First-principles data

| Compound | Space group | Case | Functional | Result |
|---|---|---|---|---|
| RuB<sub>3</sub> | P-6m2 | - | DFT-r2SCAN | density 6.74 g cm⁻³; cohesive energy per atom 6.38 eV/atom; N(E<sub>F</sub>) 0.558 per eV per atom |
| (11-20) Ga<sub>5</sub>PAs<sub>2</sub>Sb<sub>2</sub> surface | R3m | film thickness 8.2 Å | HSE03 | theoretical band gap 1.33 eV |